diamond (carbon), defect pair of a C self-interstitial and a substitutional B atom (C_i–B_C); HSE06 hybrid DFT (remark: shallow levels aren't counted); q_max (most positive stable charge) 1 e; minimum stable defect charge q -2 e
BaAu4Sn12 in Im-3; r2SCAN meta-GGA; bare conduction-electron plasma energy Ep 3.08 eV; lowest plasmon energy 12.43 eV; Q_LSP (−ε′/ε″) at 633 nm 0.32; solar absorptivity of the opaque material 34 %; visible light transmittance of a 10 nm film 15 %; interband ε2 averaged over 800–2500 nm 52
Ti (0001) in contact with YF3 (111) (β-YF3 structure); r2SCAN+rVV10 (remark: this method failed a lab check: a work of adhesion's change between two substrates); W_sep 1.28 J/m^2; effective work of adhesion min(W_sep, 2γ_metal) 1.28 J/m^2; Young–Dupré contact angle 118 deg
Pt5Ni24 in I-43m; r2SCAN meta-GGA; E_form 0.0 eV/atom
melt-quenched amorphous germanium-antimony-tellurium-sulfur (24 at.% Ge, 8 at.% Sb, 18 at.% Te and 50 at.% S); r2SCAN+rVV10 (remark: a learned potential made the glass); clamped-ion relative permittivity 6.86; ε(0) 12.1
Ga4Co5Mg in P4/mmm; r2SCAN with spin–orbit coupling; magnetocrystalline anisotropy constant 0.67 MJ/m³; MAE 0.10 meV per magnetic atom
IrRhCaGe2 in I-4m2; r2SCAN meta-GGA; Fermi-level density of states 0.25 per eV per atom
Al10Mn2Hf in Cmcm; r2SCAN meta-GGA; Vzz(Hf) 4.97 ×10²¹ V/m²; EFG asymmetry (Hf) 0.40; magnitude of CQ(Hf) 405 MHz; highest nuclear quadrupole resonance frequency of hafnium 85.3 MHz; Vzz(Mn) 1.48 ×10²¹ V/m²; EFG asymmetry (Mn) 0.49
Cs4Mg3CdF12 in R-3m; r2SCAN meta-GGA; E above hull 0.0 meV per atom; cohesive energy 4.29 eV/atom; density 4.72 g cm⁻³
Cu8Ge8O7N8S in Cm; r2SCANh; mean atomic volume 13 Å³ per atom
Pd2BaS4 in P2_1/m, (001)-plane biaxial strain: -1.6%; PET-OMat-S (machine-learned potential); strain energy 2.825 meV per atom; mean biaxial stress (tension positive) -1.228 GPa
RhIrGe4 in I4_1/amd; r2SCAN+SOC; density of electronic states g(E) within roughly 0.4 eV on either side of the Fermi level 0.394 states/eV per atom